With DFT (r2SCAN), we obtain for orthorhombic Sc5HfCu6 (Cmmm) a field gradient Vzz (Hf) of 1.11 ×10²¹ V/m², a field gradient's asymmetry (Hf) of 0.97, a quadrupole coupling size (Hf) of 90.3 MHz and a highest NQR line (Hf) of 17.4 MHz.
Calculations on RbCuCrF6 (C2) with r2SCAN+U yield a field gradient Vzz (Cu) of 28.2 ×10²¹ V/m², a field gradient's asymmetry (Cu) of 0.19, a quadrupole coupling size (Cu) of 150 MHz, a highest NQR line (Cu) of 75.5 MHz, a field gradient Vzz (Cr) of 3.40 ×10²¹ V/m² and a field gradient's asymmetry (Cr) of 0.26.
Calculations on monoclinic BaLa5Se6 (C2/m) with r2SCAN+rVV10 yield a field gradient Vzz (Ba) of -0.76 ×10²¹ V/m², a field gradient's asymmetry (Ba) of 0.10, a quadrupole coupling size (Ba) of 4.32 MHz and a highest NQR line (Ba) of 2.17 MHz.
With DFT (r2SCAN), we obtain for orthorhombic Y2Ag2Ge3 (Cmcm) a field gradient Vzz (Ag) of -2.52 ×10²¹ V/m² and a field gradient's asymmetry (Ag) of 0.61.
Calculations on monoclinic Na3SiTe3 (P21/c) with r2SCAN+rVV10 yield a field gradient Vzz (Si) of -2.54 ×10²¹ V/m² and a field gradient's asymmetry (Si) of 0.11.
Calculations on tetragonal Sr2RhIrSi2 (P-4m2) with r2SCAN+rVV10 yield a field gradient Vzz (Sr) of -4.13 ×10²¹ V/m², a field gradient's asymmetry (Sr) of 0.07, a quadrupole coupling size (Sr) of 30.5 MHz, a highest NQR line (Sr) of 5.08 MHz and a field gradient's asymmetry (Rh) of 0.00.
Calculations on Sr2NiPt3Sn4 (P-4m2) with DFT (r2SCAN) yield a field gradient Vzz (Sr) of 1.67 ×10²¹ V/m², a field gradient's asymmetry (Sr) of 0.33, a quadrupole coupling size (Sr) of 12.3 MHz and a highest NQR line (Sr) of 2.03 MHz.
Calculations on triclinic C12H11Cl2HgNO3 (P-1) with r2SCAN+rVV10 yield a field gradient Vzz (N) of -6.76 ×10²¹ V/m², a quadrupole coupling size (N) of 3.34 MHz and a highest NQR line (N) of 2.58 MHz.
With DFT (r2SCAN), we obtain for hexagonal V4CoAuC2 (P-6m2) a field gradient Vzz (Co) of -6.47 ×10²¹ V/m², a quadrupole coupling size (Co) of 65.7 MHz and a highest NQR line (Co) of 14.1 MHz.
With DFT (r2SCAN), we obtain for orthorhombic La6CuGa5 (Cmmm) a field gradient Vzz (Cu) of 0.12 ×10²¹ V/m², a field gradient's asymmetry (Cu) of 0.78, a quadrupole coupling size (Cu) of 0.660 MHz and a highest NQR line (Cu) of 0.362 MHz.
Calculations on hexagonal SnTa3S8 (P63mc) with DFT (r2SCAN) yield a field gradient Vzz (Sn) of -3.04 ×10²¹ V/m², a field gradient's asymmetry (Sn) of 0.00, a field gradient Vzz (Ta) of 12.4 ×10²¹ V/m², a field gradient's asymmetry (Ta) of 0.60, a quadrupole coupling size (Ta) of 952 MHz and a highest NQR line (Ta) of 196 MHz.
With DFT (r2SCAN), we obtain for monoclinic Ba4AgBi (C2/c) a field gradient Vzz (Ag) of 11.0 ×10²¹ V/m², a field gradient's asymmetry (Ag) of 0.21, a field gradient Vzz (Bi) of -5.82 ×10²¹ V/m², a field gradient's asymmetry (Bi) of 0.76, a quadrupole coupling size (Bi) of 59.4 MHz and a highest NQR line (Bi) of 9.42 MHz.
Calculations on CsBaBiCl6 (P-31c) with r2SCAN+rVV10 yield a field gradient Vzz (Cl) of 8.61 ×10²¹ V/m², a field gradient's asymmetry (Cl) of 0.21, a quadrupole coupling size (Cl) of 17.0 MHz and a highest NQR line (Cl) of 8.57 MHz.
Calculations on rhombohedral FrBrCl2 (R-3m) with r2SCAN+rVV10 yield a field gradient Vzz (Fr) of 11.5 ×10²¹ V/m², a field gradient's asymmetry (Fr) of 0.00, a field gradient Vzz (Br) of 119 ×10²¹ V/m², a field gradient's asymmetry (Br) of 0.00, a quadrupole coupling size (Br) of 891 MHz and a highest NQR line (Br) of 445 MHz.
Calculations on monoclinic TaRh2Ir8 (C2/m) with DFT (r2SCAN) yield a field gradient Vzz (Ta) of -2.92 ×10²¹ V/m², a quadrupole coupling size (Ta) of 224 MHz, a highest NQR line (Ta) of 48.0 MHz and a field gradient Vzz (Rh) of -0.84 ×10²¹ V/m².
Calculations on HfTiSe4 (C2/m) with r2SCAN+rVV10 yield a field gradient Vzz (Hf) of -7.10 ×10²¹ V/m², a field gradient's asymmetry (Hf) of 0.11, a quadrupole coupling size (Hf) of 579 MHz, a highest NQR line (Hf) of 124 MHz, a field gradient Vzz (Ti) of -1.71 ×10²¹ V/m² and a field gradient's asymmetry (Ti) of 0.09.
Calculations on Ni2Pt2GeSi (P4mm) with DFT (r2SCAN) yield a field gradient Vzz (Ni) of 1.49 ×10²¹ V/m², a field gradient's asymmetry (Ni) of 0.32, a quadrupole coupling size (Ni) of 5.82 MHz, a highest NQR line (Ni) of 2.96 MHz, a field gradient Vzz (Ge) of -4.49 ×10²¹ V/m² and a field gradient's asymmetry (Ge) of 0.00.
With DFT (r2SCAN), we obtain for orthorhombic CrFeP (Pnma) a field gradient Vzz (Cr) of -1.36 ×10²¹ V/m², a field gradient's asymmetry (Cr) of 0.94, a quadrupole coupling size (Cr) of 4.92 MHz, a highest NQR line (Cr) of 2.80 MHz, a field gradient Vzz (Fe) of -0.99 ×10²¹ V/m² and a field gradient's asymmetry (Fe) of 0.57.
Calculations on trigonal CsMnRhCl6 (P312) with r2SCAN+U+rVV10 yield a field gradient Vzz (Cs) of -9.08 ×10²¹ V/m², a field gradient's asymmetry (Cs) of 0.00, a quadrupole coupling size (Cs) of 0.753 MHz, a highest NQR line (Cs) of 0.161 MHz, a field gradient Vzz (Mn) of 1.11 ×10²¹ V/m² and a field gradient's asymmetry (Mn) of 0.00.
Calculations on orthorhombic Mg8Au2Al (Imm2) with DFT (r2SCAN) yield a field gradient Vzz (Al) of 0.66 ×10²¹ V/m², a field gradient's asymmetry (Al) of 0.81, a quadrupole coupling size (Al) of 2.35 MHz and a highest NQR line (Al) of 0.642 MHz.
With DFT (r2SCAN), we obtain for tetragonal Sc3MgHf2 (P4/mmm) a field gradient Vzz (Mg) of -0.48 ×10²¹ V/m², a field gradient's asymmetry (Mg) of 0.00, a quadrupole coupling size (Mg) of 2.31 MHz, a highest NQR line (Mg) of 0.692 MHz, a field gradient Vzz (Hf) of 7.54 ×10²¹ V/m² and a field gradient's asymmetry (Hf) of 0.00.
With r2SCAN+rVV10, we obtain for C4H2O4Pb (P21/c) a field gradient Vzz (Pb) of -18.8 ×10²¹ V/m² and a field gradient's asymmetry (Pb) of 0.82.
Calculations on orthorhombic YCl2F (Immm) with r2SCAN+rVV10 yield a field gradient Vzz (Y) of -8.78 ×10²¹ V/m², a field gradient's asymmetry (Y) of 0.64, a field gradient Vzz (Cl) of -4.63 ×10²¹ V/m², a field gradient's asymmetry (Cl) of 0.53, a quadrupole coupling size (Cl) of 9.15 MHz and a highest NQR line (Cl) of 4.79 MHz.
With DFT (r2SCAN), we obtain for monoclinic CrPd3Cu (C2/c) a field gradient Vzz (Cr) of 0.46 ×10²¹ V/m², a field gradient's asymmetry (Cr) of 0.50, a quadrupole coupling size (Cr) of 1.67 MHz, a highest NQR line (Cr) of 0.868 MHz, a field gradient Vzz (Cu) of -2.00 ×10²¹ V/m² and a field gradient's asymmetry (Cu) of 0.45.